DFT results

Q: What does DFT (PBEsol) give for BeZn<sub>2</sub>S<sub>3</sub> in #44?
A: The calculated band gap is 2.87 eV.

Task: estimate the r²SCAN + SOC result for Pb3O4 in P42/mbc.
Answer: undoped electrical conductivity over relaxation time along the a axis at 900 K 0.00090 ×10¹⁸ per Ω m s and σ<sub>cc</sub>/τ at zero doping and T = 900 K 0.00091 ×10¹⁸ per Ω m s

Q: What does HSE06 hybrid DFT give for CaBiRhO6 in P-31c?
A: The calculated minimum vertical gap between the valence and conduction bands is 0.93 eV.

Task: estimate the r2SCAN meta-GGA result for NbVW<sub>14</sub> in #65.
Answer: L* (CIELAB colour) 79, CIELAB a* 1, b* coordinate in CIELAB colour space 3 and chroma in the CIE L*a*b* colour space 3

Task: estimate the r2SCAN meta-GGA result for Ti2NiB3 in Pmmm.
Answer: shear modulus G 175 GPa and modulus of elasticity in tension 421 GPa

Task: estimate the DFT (PBEsol) result for the (11-20) surface plane of ScHf<sub>2</sub>Zr<sub>4</sub> in #166 (film thickness 4.8 Å).
Answer: vacuum work function 3.23 eV

Task: estimate the r²SCAN+rVV10 result for AgBiSBr2 in Cmcm.
Answer: shortest Ag–S bond length 2.52 angstrom, shortest Bi–S bond length 2.67 angstrom and shortest Bi–Br bond length 2.96 angstrom

Q: What does r2SCAN meta-GGA give for U<sub>2</sub>Np<sub>3</sub>TaN<sub>6</sub> in #12?
A: The shortest Ta–N bond length is 2.22 angstrom, the shortest U–N bond length is 2.36 angstrom and the shortest Np–N bond length is 2.46 angstrom.

Task: estimate the r2SCAN meta-GGA result for CaCo<sub>2</sub>BP in #107.
Answer: Re ε<sub>r</sub> at 633 nm wavelength 0.73 and ε<sub>2</sub> at 633 nm 19

Task: estimate the r²SCAN + SOC result for BaZrN2 in P4/nmm.
Answer: undoped electrical conductivity over relaxation time along the a axis at 900 K 0.0026 ×10¹⁸ per Ω m s and σ<sub>cc</sub>/τ at zero doping and T = 900 K 6.4e-05 ×10¹⁸ per Ω m s

Task: estimate the rev-vdW-DF2 result for HfNi<sub>6</sub>Ge in #187.
Answer: ΔH<sub>f</sub> -0.34 eV/atom

Q: What does r2SCAN meta-GGA give for ScHfFeCu in #99?
A: The electronic DOS at the Fermi energy is 0.70 per eV per atom.

Task: estimate the MACE-MPA-0 (machine-learned potential) result for La<sub>2</sub>FeRuGe<sub>2</sub> in #115 ((1,1) superlattice).
Answer: bulk modulus K 53 GPa

Q: What does r²SCAN with HSE06 band edges give for F at the Se position (FSe) in ScSe<sub>2</sub> in #12 (most favourable growth environment for this defect, position 4i, (x, y, z) = (0.46, 0, 0.79))?
A: The formation energy at the VBM for charge state -1 is 0.84 eV.

Task: estimate the r2SCAN meta-GGA result for Mn4Zn5 in I4/mmm.
Answer: elastic modulus c<sub>11</sub> 185 GPa, elastic modulus c<sub>12</sub> 21.4 GPa, elastic modulus c<sub>13</sub> 61.2 GPa, elastic modulus c<sub>33</sub> 139 GPa, elastic modulus c<sub>44</sub> 71.0 GPa and elastic modulus c<sub>66</sub> 38.9 GPa

Task: estimate the optB88-vdW result for AuCuIn<sub>2</sub>Te<sub>4</sub> in #121 (remark: without LO-TO splitting).
Answer: highest optical phonon frequency at Γ 164 cm^-1

Task: estimate the HSE06 + SOC result for conduction electrons in antiperovskite Li<sub>3</sub>OBr.
Answer: thermoelectric power at 600 K and a carrier density of 1e+18 cm⁻³ -588 μV K⁻¹, thermoelectric power at 600 K and a carrier density of 1e+19 cm⁻³ -391 μV K⁻¹, thermoelectric power at 600 K and a carrier density of 1e+20 cm⁻³ -203 μV K⁻¹ and thermoelectric power at 600 K and a carrier density of 1e+21 cm⁻³ -72 μV K⁻¹

Task: estimate the r2SCAN meta-GGA result for La<sub>2</sub>AgAlS<sub>5</sub> in #36.
Answer: energy separation between the two highest valence bands 0.00 eV

Task: estimate the r2SCAN meta-GGA result for BaCo2B2 in I4/mmm.
Answer: ρλ figure of merit for c-axis transport 35.61 10⁻¹⁶ Ω m²

Q: What does r²SCAN+rVV10 give for Fd-3m HfMo<sub>2</sub>(100) grown on F-43m BeS(100)?
A: The shortest interatomic distance across the interface is 2.22 angstrom and the interface dipole potential step ΔV is -0.196 eV.

Q: What does r2SCAN meta-GGA give for the (11-21) surface plane of ZrCoSn in #189 (remark: on the ZrCo side of (11−21), O next to Zr, H to Co and Zr)?
A: The DFT-r2SCAN reaction barrier for H<sub>2</sub>O dissociation from the adsorbed molecular precursor is 0.40 eV, the dissociative chemisorption energy of H<sub>2</sub>O with fragments on neighbouring sites at the r²SCAN level is -2.38 eV and the transition-state (TS) energy for H<sub>2</sub>O splitting at the r2SCAN level is -0.519 eV.

Task: estimate the r2SCAN meta-GGA result for Sc2VCo3 in R-3m.
Answer: average interband ε₂ between 800 and 2500 nm 36

Q: What does r2SCAN meta-GGA give for Gd<sub>3</sub>CCl<sub>3</sub> in #214?
A: The one-dimensional rms displacement of Gd atoms at 0 K is 0.034 angstrom, the one-dimensional rms displacement of C atoms at 0 K is 0.064 angstrom and the one-dimensional rms displacement of Cl atoms at 0 K is 0.054 angstrom.

Q: What does r2SCAN meta-GGA give for CaAl<sub>2</sub>O(BO<sub>3</sub>)<sub>2</sub> in #167?
A: The bulk modulus K is 110 GPa.

Q: What does r2SCAN meta-GGA give for KEuPO<sub>4</sub> in #62?
A: The magnetic moment per atom is 1.00 μ_B/atom.

Q: What does r2SCAN meta-GGA give for CaYMgZn in #99 (remark: metallic, and in good metals electrons carry most of the heat)?
A: The κ<sub>el</sub> at 300 K from the Wiedemann–Franz relation is 18 W/m-K, the B/G ratio is 1.99, the longitudinal wave speed c<sub>L</sub> is 4.36 km s⁻¹, the transverse sound velocity is 2.39 km s⁻¹, the average speed of sound is 2.66 km s⁻¹, the T<sub>Debye</sub> is 267 K and the κ<sub>min</sub> is 0.57 W/m-K.

Task: estimate the HSE06+BSE result for CsLaPbF<sub>6</sub> in #143 (P3 ordering, 60% unlike pairs) (remark: doubtful).
Answer: ground-state direct-exciton binding energy 1.420 eV, lowest dipole-allowed exciton energy 5.251 eV and n at 589 nm including e–h interaction 1.754

Q: What does PET-OMat, Reuss's bound at 300 K, on a structure that the potential relaxed and DFT didn't give for pyrope (Mg<sub>3</sub>Al<sub>2</sub>Si<sub>3</sub>O<sub>12</sub>)?
A: The bulk modulus K is 150 GPa.
Measurements on it find a bulk modulus of 179 GPa (pyrope, single crystal, isothermal, static compression).

Task: estimate the GAM result for Ge in #96.
Answer: calculated largest energy gap near the Fermi level 0.610 eV and calculated ε(lowest unoccupied) − ε(highest occupied) 0.610 eV

Q: What does r2SCAN meta-GGA give for the (001) surface plane of Zr<sub>2</sub>Rh<sub>3</sub>Si<sub>4</sub> in #64?
A: The γ<sub>surf</sub> is 2.03 J m-2.

Task: estimate the r²SCAN + SOC result for conduction electrons in YScIn<sub>2</sub>O<sub>6</sub> in #146.
Answer: peak thermoelectric power factor per relaxation time at 300 K 2.6 ×10¹⁰ W/(m K² s), peak thermoelectric power factor per relaxation time at 600 K 7.2 ×10¹⁰ W/(m K² s) and peak thermoelectric power factor per relaxation time at 900 K 13 ×10¹⁰ W/(m K² s)

Task: estimate the r2SCAN meta-GGA result for YPt5Ga2 in Immm.
Answer: DOS at the Fermi level (SOC included) 0.39 per eV per atom